{"formula": "Rb", "sg": "Im-3m", "xc": "DFT (PBEsol)", "volume of the conventional unit cell (2 atoms) [Å³]": 172.1}
{"formula": "L12 Fe3Ge", "xc": "r2SCAN+rVV10", "unit cell volume (4 atoms) [Å³]": 48.64, "volume per atom [Å³]": 12.16}
{"formula": "Cs1 P2 S6 Tl1", "sg": "No. 44", "xc": "MACE-MPA-0 (machine-learned potential)", "volume of the conventional unit cell [Å³]": 610.6, "number of atoms in the cell": 20}
{"formula": "Al1 As1 B2 N2", "sg": "No. 156", "xc": "DFT (r2SCAN)", "unit cell volume [Å³]": 60.37, "number of formula units Z": 1}
{"formula": "cubic GaN", "xc": "DFT (PBEsol)", "unit cell volume (8 atoms) [Å³]": 91.01}
{"formula": "N6 Ti1 Zr5", "sg": "No. 12", "xc": "PET-OMat-S (machine-learned potential)", "conventional cell volume (24 atoms) [Å³]": 282.6, "volume per atom [Å³]": 11.77}
{"formula": "Cl6 K3 Na1 Tl2", "sg": "No. 12", "xc": "r2SCAN+rVV10", "conventional cell volume [Å³]": 710.2, "number of formula units Z": 2}
{"formula": "C1 Si1", "sg": "No. 8", "xc": "DFT (PBEsol)", "unit cell volume (16 atoms) [Å³]": 176.7, "volume per atom [Å³]": 11.04}
{"formula": "K2 S1", "sg": "No. 225", "xc": "LAK", "unit-cell volume (Z = 4) [Å³]": 400.7}
{"formula": "Cu2 S4 W1", "sg": "No. 111", "xc": "r2SCAN+rVV10", "cell volume (Z = 1) [Å³]": 150.4, "volume per atom [Å³]": 21.49}
{"formula": "Ni1 O6 Pb2 Pd1", "sg": "No. 146", "xc": "r2SCAN+U", "cell volume V (hexagonal axes) [Å³]": 372.9, "number of atoms in the cell": 30}
{"formula": "antiperovskite La3InC", "xc": "r2SCAN+rVV10", "volume of the conventional unit cell [Å³]": 142.9, "number of formula units Z": 1}
{"formula": "S5 Se1 Ti2 Zr1", "sg": "No. 156", "xc": "HSE06+D3(BJ)", "volume of the unit cell [Å³]": 175.2, "number of formula units Z": 1}
{"formula": "Cu2 S4 Si1 Sr1", "sg": "No. 121", "xc": "HISS", "volume of the conventional unit cell (16 atoms) [Å³]": 318.5, "volume per atom [Å³]": 19.91}
{"formula": "As1 Nb1 Sb1 Ta1", "sg": "No. 7", "xc": "DFT (r2SCAN)", "unit-cell volume [Å³]": 155.1, "number of atoms in the cell": 8}
{"formula": "LaCuAlGe2", "sg": "I-4m2", "xc": "DFT (r2SCAN)", "volume of the unit cell (Z = 2) [Å³]": 193.5}